Simulation summary

* C10H8Br2CdCl2N2 in P21/c: r2SCAN+rVV10 nearest-neighbour H–C distance 1.08 angstrom, nearest-neighbour N–C distance 1.34 angstrom, shortest C–C distance 1.39 angstrom, nearest-neighbour C–Cl distance 1.73 angstrom, nearest-neighbour N–Cd distance 2.40 angstrom, nearest-neighbour H–Br distance 2.69 angstrom
* Pu2ScRb3S6 in C2/m, no. 12: r2SCAN+rVV10 nearest-neighbour Sc–S distance 2.65 angstrom, nearest-neighbour Pu–S distance 2.80 angstrom, nearest-neighbour Rb–S distance 3.27 angstrom